AgNiSe₂ (space group R3̄m)
functional: r2SCAN
net moment per formula unit: 1.0 μB

Mo₅OsSi₁₂ (space group C2/m)
functional: r2SCAN
net moment per formula unit: 0.00 μB

neodymium orthoniobate (NdNbO₄) (space group C2/c)
functional: r2SCAN
remark: 4f moments left out
net moment per formula unit: 0.00 μB

Co₃Fe₂Mn₂ (space group I4/mmm)
functional: PBEsol
remark: another spin order may be lower
net moment per formula unit: 11.94 μB

Ba3CuFe2O9 (space group P-3m1)
functional: r2SCAN+U
net moment per formula unit: 0.00 μB

Co₃IrRh₂ (space group P1)
functional: PBEsol
remark: another spin order may be lower
net moment per formula unit: 5.63 μB

Ag₅F₈La (space group I4̄m2)
functional: r2SCANh
net moment per formula unit: 0.00 μB

AuFePd₃ (space group C2/c)
functional: HSE06
net moment per formula unit: 3.98 μB

Ba₂F₃I (space group P3̄m1)
functional: r2SCAN+rVV10
net moment per formula unit: 0.00 μB

CoIrO₆Pb (space group P3̄1m)
functional: AM05
net moment per formula unit: 0.33 μB

AlCo₅Mo₂ (space group Amm2)
functional: HSE03
remark: another spin order may be lower
net moment per formula unit: 8.63 μB

C₃V₂W (space group Amm2)
functional: mBEEF
remark: another spin order may be lower
net moment per formula unit: 1.47 μB